Q: What does DFT (r2SCAN) give for the AuPb3 IMC?
A: The volume change on forming from the elements is -0.934 %, the heat of formation is -24.24 kJ/mol, the energy above competing phases is -0.60 kJ/mol, the Young's modulus is 31.9 GPa, the bulk modulus is 53 GPa and the shear modulus is 11 GPa.

Task: estimate the DFT (r2SCAN) result for Ag3Sn with Cu on 7 of 18 Ag sites and Al on 2 of 6 Sn sites (remark: it fails the test of stability).
Answer: volume change on forming from the elements -4.99 %, heat of formation 0.0040 eV/atom and energy above competing phases 0.0823 eV/atom

Q: What does DFT (r2SCAN) give for Au2Pb alloyed with In at 1 of 8 Pb positions?
A: The volume change on forming from the elements is -2.36 %, the heat of formation is -0.0676 eV/atom and the energy above competing phases is 0.0095 eV/atom.

Q: What does DFT (r2SCAN) give for Ni3Sn alloyed with Au at 7 of 18 Ni positions (remark: it fails the test of stability)?
A: The volume change on forming from the elements is -10.6 %, the heat of formation is -0.0532 eV/atom and the energy above competing phases is 0.11 eV/atom.

Q: What does DFT (r2SCAN) give for Cu7In3 alloyed with Pt at 7 of 28 Cu positions (remark: it fails the test of stability)?
A: The volume change on forming from the elements is -8.91 %, the heat of formation is -0.214 eV/atom and the energy above competing phases is 0.076 eV/atom.

Q: What does DFT (r2SCAN) give for Cu9Ga4 with Al on 2 of 16 Ga sites?
A: The volume change on forming from the elements is -9.21 %, the heat of formation is -0.132 eV/atom and the energy above competing phases is 0.00032 eV/atom.

Q: What does DFT (r2SCAN) give for AuPb3 alloyed with Sb at 2 of 24 Pb positions?
A: The volume change on forming from the elements is -1.67 %, the heat of formation is -0.0505 eV/atom and the energy above competing phases is 0.0119 eV/atom.

Q: What does DFT (r2SCAN) give for CuGa2 with Ni substituted for 1 of the 7 Cu atoms and Al for 5 of the 14 Ga atoms?
A: The volume change on forming from the elements is -4.70 %, the heat of formation is -0.142 eV/atom and the energy above competing phases is 0.041 eV/atom.

Q: What does DFT (r2SCAN) give for NiSb?
A: The volume change on forming from the elements is -18.7 %, the heat of formation is -49.2 kJ/mol, the energy above competing phases is -17.4 kJ/mol, the Young's modulus is 151 GPa, the bulk modulus is 124 GPa and the shear modulus is 58 GPa.

Q: What does DFT (r2SCAN) give for NiAl alloyed with Sn at 1 of 10 Al positions?
A: The volume change on forming from the elements is -12.3 %, the heat of formation is -0.597 eV/atom and the energy above competing phases is 0.039 eV/atom.

Task: estimate the DFT (r2SCAN) result for Ni2In3 with Au substituted for 4 of the 8 Ni atoms and Zn for 6 of the 12 In atoms.
Answer: volume change on forming from the elements -2.74 %, heat of formation -0.224 eV/atom and energy above competing phases 0.048 eV/atom

Q: What does DFT (r2SCAN) give for Ag3Sn alloyed with Ni at 9 of 18 Ag positions (remark: it fails the test of stability)?
A: The volume change on forming from the elements is -10.5 %, the heat of formation is -0.00204 eV/atom and the energy above competing phases is 0.17 eV/atom.

Q: What does DFT (r2SCAN) give for CuGa2?
A: The volume change on forming from the elements is -8.57 %, the heat of formation is -22.68 kJ/mol and the energy above competing phases is -6.3 kJ/mol.

Task: estimate the DFT (r2SCAN) result for AgAl with Cu substituted for 1 of the 10 Ag atoms and Zn for 3 of the 10 Al atoms.
Answer: volume change on forming from the elements -0.225 %, heat of formation 0.0000781 eV/atom and energy above competing phases 0.048 eV/atom

Q: What does DFT (r2SCAN) give for Cu3Sn alloyed with Zn at 3 of 30 Cu positions?
A: The volume change on forming from the elements is -8.70 %, the heat of formation is 0.00909 eV/atom and the energy above competing phases is 0.051 eV/atom.

Q: What does DFT (r2SCAN) give for CuSn with Pt substituted for 2 of the 10 Cu atoms and Zn for 2 of the 10 Sn atoms (remark: it fails the test of stability)?
A: The volume change on forming from the elements is -1.71 %, the heat of formation is -0.138 eV/atom and the energy above competing phases is 0.061 eV/atom.